Calculations on chalcopyrite ZnSiAs2 with r2SCAN with spin-orbit coupling yield a r2SCAN valence-band split-off energy of 0.284 eV, a valence-band-edge spin splitting calculated with r²SCAN of 0.000 meV, a VBM k-linear spin-splitting strength (r2SCAN+SOC) of 0.23 eV Å, a r2SCAN Rashba fraction of the VBM spin texture of 0.00 % and a fraction of the valence-band-edge spin texture along a single axis (r2SCAN) of 50 %.